Computed values

monoclinic CuAu2FrSe2 (C2/m), +2% uniaxial strain parallel to [010] by GGA-PBEsol (remark: doubtful) → mean electronic dielectric constant ε_∞ 6.406, mean long-wavelength refractive index 2.531
silver chloride (100) [Fm-3m]/boron nitride (100) [F-43m] by r²SCAN+rVV10 → interfacial work of separation 0.688 J m-2, shortest interatomic distance across the interface 1.94 angstrom, interface dipole Δ -0.263 eV
SnZnS2 (P3m1) by r²SCAN → lowest zone-center optical phonon frequency (negative if imaginary) 52.70 1/cm
ZrTe5 (Cm), holes by r²SCAN + spin-orbit coupling (remark: The undoped crystal's own electrons and holes change the coefficient by 10 μV/K or more up to 10¹⁸ per cm³ at 300 K, up to 10¹⁹ at 600 K and up to 10²⁰ at 900 K, and the second set's often at heavier doping and lower temperature too. Those values hang on the gap, and on giving electrons and holes the same relaxation time. r2SCAN usually makes a gap too narrow. HSE06 gives these bands a gap of 0.29 eV) → maximum PF/τ at 300 K 9.7 ×10¹⁰ W/(m K² s), maximum PF/τ at 600 K 21 ×10¹⁰ W/(m K² s), maximum PF/τ at 900 K 30 ×10¹⁰ W/(m K² s)
a-Fe71Nb12P17 by r²SCAN (remark: a learned potential made the glass) → density ρ 7.38 g cm⁻³
monoclinic ZnCd2Te3 (Cc), cadmium-site thallium (Tl_Cd) by r²SCAN+rVV10, against HSE06's band edges → defect donor level below the conduction band edge 0.74 eV, depth of the defect's deepest level from the nearer band edge 0.74 eV
hexagonal AlZr3Hf3Sb2 (P-62m) by r²SCAN → Fermi-level DOS projected onto Hf 5d orbitals (per eV per Hf atom) 0.31, Fermi-level DOS projected onto Zr 4d orbitals (per eV per Zr atom) 0.51, Fermi-level DOS projected onto Al 3p orbitals (per eV per Al atom) 0.070, Fermi-level DOS projected onto Sb 5s orbitals (per eV per Sb atom) 0.001, Fermi-level DOS projected onto Sb 5p orbitals (per eV per Sb atom) 0.053
monoclinic Ti2NpLi3Se6 (C2/m), 237Np Mössbauer parameters by r²SCAN → Np isomer shift relative to NpAl2 14 mm/s
tetragonal AlMg30CuO32 (P4/mmm) by HSE → calculated VBM–CBM gap 3.54 eV
sodium(100) [Im-3m]/indium(101) [I4/mmm], lattice match 4 by r²SCAN+rVV10 → interfacial work of separation 0.729 J m-2, shortest interatomic distance across the interface 3.11 angstrom, V_CPD -1.35 eV
monoclinic Y6CTe3S2 (C2/m) by r²SCAN → interband imaginary permittivity ε″ at 0.5 eV 7.4, interband imaginary permittivity ε″ at 0.75 eV 20, interband imaginary permittivity ε″ at 1 eV 13, interband imaginary permittivity ε″ at 1.25 eV 6.5, interband imaginary permittivity ε″ at 1.5 eV 4.5, interband imaginary permittivity ε″ at 2 eV 8.2
cubic IrCo4Hf (F-43m) by r²SCAN (remark: metallic, and in good metals electrons carry most of the heat) → B/G 2.63, longitudinal sound velocity 5.03 km/s, sound velocity v_T (shear mode) 2.53 km/s, Debye sound velocity v_D 2.84 km/s, T_Debye 361 K, minimum lattice thermal conductivity 1.0 W/(m K)
monoclinic SrBa5O6 (C2/m), strontium-site thulium (Tm_Sr) by r²SCAN with HSE06 band edges (remark: further charges may be stable; 4f levels left out) → charge-state transition level (+1/0) referenced to the VBM 3.48 eV, donor ionization energy (+1/0) 0.00 eV
trigonal TlGdSe2O8 (P-3m1) by r²SCAN → magnitude of the spin contribution to the gadolinium magnetic moment in the presence of SOC 6.82 μB, net spin magnetic moment including spin–orbit interaction 6.97 μB per formula unit
orthorhombic Zn5LiF12 (Cmmm) by r²SCAN → Fermi-level DOS projected onto Zn 3d orbitals (per eV per Zn atom) 0.41, Fermi-level DOS projected onto F 2p orbitals (per eV per F atom) 0.28
orthorhombic HfAg2CaF8 (Pmmm) by r²SCAN → electric field gradient V_zz at Hf -21.3 ×10²¹ V/m², quadrupole asymmetry parameter for hafnium 0.84, magnitude of e²qQ/h at the Hf site 1735 MHz, max. NQR freq. (Hf) 344 MHz